Simulation summary

PBE+D3(BJ) gives LuAl2GaO6 (lutetium aluminum gallium oxide) in R3 a conventional cell volume (hexagonal axes, 30 atoms) of 302.5 Å³. r²SCAN gives Cs3RbPd2H8 (cesium rubidium palladium hydride) in P-4 a conventional cell volume of 331.5 Å³ and a number of formula units Z of 1. PBEsol predicts that Zr2Rh in I4/mmm has a conventional cell volume (Z = 2) of 112.2 Å³. PBEsol gives the Ru-Cu compound RuCu3 in P4/mmm a conventional cell volume of 47.87 Å³ and a number of atoms in the cell of 4. r²SCAN+U gives Ti5IrO12 (titanium iridium oxide) in Cmmm a conventional cell volume (72 atoms) of 757.4 Å³ and a volume per atom of 10.52 Å³. SevenNet-l3i5 (machine-learned potential) gives MgZn2Te3 (magnesium zinc telluride) in Imm2 a conventional cell volume (12 atoms) of 374.7 Å³. r²SCAN predicts that TiMoAlC (titanium molybdenum aluminum carbide) in P63mc has a conventional cell volume (Z = 2) of 107.0 Å³. LDA gives Sn2CSi5 in P-42m a conventional cell volume (Z = 1) of 158.7 Å³ and a volume per atom of 19.84 Å³. LDA predicts that Pb3SnSe4 in C2/m has a conventional cell volume of 426.8 Å³ and a number of atoms in the cell of 16. r²SCAN predicts that InNbO3 in Fd-3m has a conventional cell volume (80 atoms) of 1182 Å³. PBEsol gives CuInSe2 (copper indium diselenide) in P3m1 a conventional cell volume of 96.36 Å³ and a number of atoms in the cell of 4. MS-B86bl predicts that K2PdCl4 (potassium tetrachloropalladate(II)) in P4/mmm has a conventional cell volume of 231.8 Å³, a number of atoms in the cell of 7 and a volume per atom of 33.12 Å³. SevenNet-0 (machine-learned potential) gives NbSb2O7F in Cmmm a conventional cell volume (22 atoms) of 277.6 Å³. r²SCAN gives NbIr3Si2 (niobium iridium silicide) in P4/mmm a conventional cell volume (Z = 1) of 83.88 Å³. rev-vdW-DF2 gives SnBr2 (tin(II) bromide) in P-3m1 a conventional cell volume of 102.0 Å³ and a number of atoms in the cell of 3. LDA gives HfTi3Si4 (hafnium titanium silicide) in Pmmm a conventional cell volume of 116.2 Å³, a number of formula units Z of 1 and a volume per atom of 14.52 Å³. PBEsol predicts that YZrN2 (yttrium zirconium nitride) in R-3m has a conventional cell volume (hexagonal axes, Z = 3) of 154.2 Å³. r²SCAN+rVV10 gives K2SeBr6 (potassium hexabromoselenate) in Fm-3m a conventional cell volume of 1111 Å³ and a number of formula units Z of 4. HSE06 predicts that the Pd-Ga compound PdGa in Pm-3m has a conventional cell volume of 29.39 Å³, a number of formula units Z of 1 and a volume per atom of 14.70 Å³. BEEF-vdW predicts that Al5C3N in P63mc has a conventional cell volume of 206.6 Å³ and a number of atoms in the cell of 18. BEEF-vdW predicts that SrPbC4N4S4 in C2 has a conventional cell volume (Z = 2) of 572.9 Å³. CHGNet 0.3.0+D3(BJ) (machine-learned potential) predicts that Nb2O5 (niobium pentoxide) in P21/m has a conventional cell volume of 174.8 Å³ and a number of formula units Z of 2. r²SCAN+rVV10 gives Sn2Pt2S3Se5 in Pm a conventional cell volume of 279.1 Å³ and a number of atoms in the cell of 12. MACE-MPA-0 (machine-learned potential) gives Ru5Cu2Ni in R-3m a conventional cell volume (hexagonal axes, 24 atoms) of 314.9 Å³ and a volume per atom of 13.12 Å³. LDA predicts that SnSi3 (tin silicide) in P3m1 has a conventional cell volume of 90.22 Å³ and a number of formula units Z of 1. LDA gives PbCdSe2 (lead cadmium selenide) in R-3m a conventional cell volume (hexagonal axes) of 292.1 Å³, a number of formula units Z of 3 and a volume per atom of 24.34 Å³. SevenNet-l3i5 (machine-learned potential) gives the Ni-Cu-Al compound Ni2CuAl5 in Imm2 a conventional cell volume of 214.0 Å³, a number of formula units Z of 2 and a volume per atom of 13.37 Å³. AM05 predicts that the Nb-W-Au compound NbWAu2 in Pmmm has a conventional cell volume (Z = 1) of 65.30 Å³ and a volume per atom of 16.33 Å³. SevenNet-0 (machine-learned potential) gives the Zr-Mo-Al compound Zr2Mo3Al in R-3m a conventional cell volume (hexagonal axes, 18 atoms) of 327.9 Å³. LDA predicts that YCo3B2 in P6/mmm has a conventional cell volume of 61.44 Å³, a number of atoms in the cell of 6 and a volume per atom of 10.24 Å³. HSE06 predicts that Al3MoO6 in R-3 has a conventional cell volume (hexagonal axes, Z = 6) of 546.6 Å³. r²SCAN predicts that the Ba-Pt-Au compound Ba8Pt3Au2 in C2/m has a conventional cell volume (Z = 2) of 1114 Å³.